| Compound | Symmetry | Theory | Result |
|---|---|---|---|
| Cr2Rh3Ir3 | P-6m2 | r²SCAN | unit cell volume 108.8 Å³; number of atoms in the cell 8 |
| AuCuSn2 | Imm2 | GGA-PBEsol | unit-cell volume 327.5 Å³; number of formula units Z 4 |
| HfTiO4 | P-421m | SevenNet-l3i5 (machine-learned potential) | volume of the unit cell (12 atoms) 140.3 Å³ |
| Sr2Bi2S5 | Pnma | HSE06+D3 | volume of the conventional unit cell (36 atoms) 890.3 Å³ |